Compound	Symmetry	observed	Functional	Remark	Average electron effective mass [m₀]
gadolinium hafnium oxide Gd2HfO5	Cmcm, orthorhombic	-	DFT-r2SCAN	-	0.61
beta-tridymite SiO2	-	SiO2 (amorphous): electron mass = 0.5 m_e (film, tunnelling effective mass, thermally grown thin oxide, Fowler-Nordheim tunnelling)	BEEF-vdW	-	0.62
potassium phosphide KP	P212121, orthorhombic	-	r²SCAN+rVV10	-	0.63
magnesium cadmium zinc sulfide MgCd2ZnS4	P-42m, tetragonal	-	DFT-HSE06	-	0.20
C6H14CuN2O5	C2/c, monoclinic	-	r²SCAN+rVV10	-	23.00
radium nickel nitride Ra2NiN2	I4/mmm, tetragonal	-	DFT-r2SCAN	-	0.56
SrPtAs2O8	C2/m	-	DFT-r2SCAN	doubtful	1.61
LiBr·2H2O	P21/c, monoclinic	-	r²SCAN+rVV10	-	0.44
cesium silver lanthanum iodide Cs2AgLaI6	P-3m1, trigonal	-	r²SCAN+rVV10	-	0.84
calcium actinium bismuth telluride CaAcBiTe	R3m, rhombohedral	-	r²SCAN+rVV10	-	0.30
Na4Ag2Br5Cl	Cmmm	-	DFT-PBEsol	-	0.30
C16H20N6O8Zn	P-1	-	r²SCAN+rVV10	-	2.90